DFT results

At the r2SCAN level, tetragonal intermetallic MnPd3In2 in P4/mmm shows an energy above the convex hull of 27 meV/atom, a crystal binding energy relative to isolated atoms of 3.93 eV per atom, a total DOS at the Fermi energy of 0.37 per eV per atom, a band-structure Sommerfeld coefficient γ_band of 5.28 mJ/(mol K²) and a crystal density of 10.05 g cm⁻³.

At the r2SCAN+rVV10 level, orthorhombic Sr3Bi2F (strontium bismuth fluoride) in Pnma shows an energy above the convex hull of 47 meV/atom, a crystal binding energy relative to isolated atoms of 3.82 eV per atom, a total DOS at the Fermi energy of 0.21 per eV per atom, a band-structure Sommerfeld coefficient γ_band of 2.94 mJ/(mol K²), a crystal density of 5.95 g cm⁻³ and a formation energy with SOC of -1.855 eV per atom.

According to r2SCAN, cubic Rh3Si7 (rhodium silicide) in Im-3m has an energy above the convex hull of 110 meV/atom, a crystal binding energy relative to isolated atoms of 5.31 eV per atom, a total DOS at the Fermi energy of 0.019 per eV per atom, a band-structure Sommerfeld coefficient γ_band of 0.4 mJ/(mol K²) and a crystal density of 5.78 g cm⁻³.

At the r2SCAN level, V3Mn in R-3m shows an energy above the convex hull of 38 meV/atom, a crystal binding energy relative to isolated atoms of 4.38 eV per atom, a total DOS at the Fermi energy of 0.77 per eV per atom, a band-structure Sommerfeld coefficient γ_band of 7.28 mJ/(mol K²) and a crystal density of 6.66 g cm⁻³.

According to r2SCAN, Fe2NiPt in I-4m2 has an energy above the convex hull of 48 meV/atom, a crystal binding energy relative to isolated atoms of 5.11 eV per atom, a total DOS at the Fermi energy of 0.73 per eV per atom, a band-structure Sommerfeld coefficient γ_band of 6.88 mJ/(mol K²), a crystal density of 11.98 g cm⁻³ and a formation energy with SOC of -0.194 eV per atom.

At the r2SCAN level, orthorhombic CuPdSnS4 (copper palladium tin sulfide) in Imma shows an energy above the convex hull of 22 meV/atom, a crystal binding energy relative to isolated atoms of 3.72 eV per atom, a total DOS at the Fermi energy of 0.27 per eV per atom, a band-structure Sommerfeld coefficient γ_band of 4.41 mJ/(mol K²), a crystal density of 5.17 g cm⁻³ and a formation energy with SOC of -0.420 eV per atom.

At the PBEsol+DMFT level, the tetragonal intermetallic HfRhPtIn (100) surface in I-4m2 (4.2 Å film) shows a γel of 4.168 mJ/(mol K²).

At the r2SCAN+rVV10 level, hexagonal Y6RhTe2 (yttrium rhodium telluride) in P-62m shows an energy above the convex hull of 16 meV/atom, a crystal binding energy relative to isolated atoms of 5.03 eV per atom, a total DOS at the Fermi energy of 0.78 per eV per atom, a band-structure Sommerfeld coefficient γ_band of 16.56 mJ/(mol K²), a crystal density of 6.17 g cm⁻³ and a formation energy with SOC of -0.924 eV per atom.

At the r2SCAN, harmonic, at constant volume level, orthorhombic InGaN2 (indium gallium nitride) in Pna21 shows a r2SCAN harmonic phonon heat capacity at 298 K of 74.0 J/(mol K).

According to PBEsol+DMFT, the cubic intermetallic ZrIrNiAl (110) surface in F-43m (4.4 Å film) has a γel of 7.840 mJ/(mol K²).

At the PBEsol+DMFT level, monoclinic intermetallic RhCu7 in P2/m shows a γel of 10.216 mJ/(mol K²).

At the r2SCAN+rVV10 level, trigonal Y2Se (yttrium selenide) in P-3m1 shows an energy above the convex hull of 0.0 meV/atom, a crystal binding energy relative to isolated atoms of 5.16 eV per atom, a total DOS at the Fermi energy of 0.56 per eV per atom, a band-structure Sommerfeld coefficient γ_band of 3.93 mJ/(mol K²) and a crystal density of 5.13 g cm⁻³.

According to r2SCAN, orthorhombic intermetallic LaAgGaAl2 in Imm2 has an energy above the convex hull of 4 meV/atom, a crystal binding energy relative to isolated atoms of 3.88 eV per atom, a total DOS at the Fermi energy of 0.27 per eV per atom, a band-structure Sommerfeld coefficient γ_band of 3.10 mJ/(mol K²) and a crystal density of 5.93 g cm⁻³.

According to r2SCAN, monoclinic PdTeS in C2/m has an energy above the convex hull of 38 meV/atom, a crystal binding energy relative to isolated atoms of 3.41 eV per atom, a total DOS at the Fermi energy of 0.32 per eV per atom, a band-structure Sommerfeld coefficient γ_band of 2.25 mJ/(mol K²), a crystal density of 6.52 g cm⁻³ and a formation energy with SOC of -0.297 eV per atom.

According to r2SCAN+rVV10, α-germanium selenide (GeSe) has a vibrational entropy at 50 K of 12.6 J/(mol K), a vibrational entropy at 100 K of 32.2 J/(mol K), a vibrational entropy at 200 K of 61.0 J/(mol K), a vibrational entropy at 298 K of 79.8 J/(mol K), a vibrational entropy at 600 K of 113.8 J/(mol K) and a vibrational entropy at 1000 K of 139.2 J/(mol K). When it is measured, the standard entropy is 79.64 J/(mol K) (298.15 K).

At the r2SCAN level, tetragonal TiAl2Si (titanium aluminum silicide) in I4/mmm shows an energy above the convex hull of 28 meV/atom, a crystal binding energy relative to isolated atoms of 4.54 eV per atom, a total DOS at the Fermi energy of 0.45 per eV per atom, a band-structure Sommerfeld coefficient γ_band of 4.20 mJ/(mol K²) and a crystal density of 3.64 g cm⁻³.

According to r2SCAN, HfZr2NiIr2Ga3 in Amm2 has an energy above the convex hull of 1 meV/atom, a crystal binding energy relative to isolated atoms of 5.88 eV per atom, a total DOS at the Fermi energy of 0.36 per eV per atom, a band-structure Sommerfeld coefficient γ_band of 7.74 mJ/(mol K²), a crystal density of 11.34 g cm⁻³ and a formation energy with SOC of -0.864 eV per atom.

At the PBEsol+DMFT level, NbMoWReSe8 in Pmm2 shows a γel of 14.76 mJ/(mol K²).

At the r2SCAN level, monoclinic TiV5C4 (titanium vanadium carbide) in C2/m shows an energy above the convex hull of 80 meV/atom, a crystal binding energy relative to isolated atoms of 6.45 eV per atom, a total DOS at the Fermi energy of 0.52 per eV per atom, a band-structure Sommerfeld coefficient γ_band of 12.2 mJ/(mol K²) and a crystal density of 5.55 g cm⁻³.

According to r2SCAN, monoclinic CaPd3Te (calcium palladium telluride) in P21/m has an energy above the convex hull of 163 meV/atom, a crystal binding energy relative to isolated atoms of 3.94 eV per atom, a total DOS at the Fermi energy of 0.43 per eV per atom, a band-structure Sommerfeld coefficient γ_band of 5.05 mJ/(mol K²), a crystal density of 8.20 g cm⁻³ and a formation energy with SOC of -0.598 eV per atom.

At the r2SCAN+rVV10 level, tetragonal TlBa5I4 (thallium barium iodide) in I4/m shows an energy above the convex hull of 0.0 meV/atom, a crystal binding energy relative to isolated atoms of 3.36 eV per atom, a total DOS at the Fermi energy of 0.33 per eV per atom, a band-structure Sommerfeld coefficient γ_band of 7.7 mJ/(mol K²), a crystal density of 5.33 g cm⁻³ and a formation energy with SOC of -1.431 eV per atom.

According to PBEsol+DMFT, the (001) facet of tetragonal ScTiP (scandium titanium phosphide) in P4/nmm (14.1 Å film) has a γel of 6.285 mJ/(mol K²).

At the r2SCAN level, BaGaTeO6 in P-31c shows a vibrational entropy at 50 K of 21.6 J/(mol K), a vibrational entropy at 100 K of 63.9 J/(mol K), a vibrational entropy at 200 K of 143.1 J/(mol K), a vibrational entropy at 298 K of 207.0 J/(mol K), a vibrational entropy at 600 K of 343.8 J/(mol K) and a vibrational entropy at 1000 K of 453.6 J/(mol K).

According to r2SCAN, orthorhombic Mg2RhTe (magnesium rhodium telluride) in Cmcm has an energy above the convex hull of 122 meV/atom, a crystal binding energy relative to isolated atoms of 3.42 eV per atom, a total DOS at the Fermi energy of 0.26 per eV per atom, a band-structure Sommerfeld coefficient γ_band of 2.48 mJ/(mol K²), a crystal density of 5.42 g cm⁻³ and a formation energy with SOC of -0.634 eV per atom.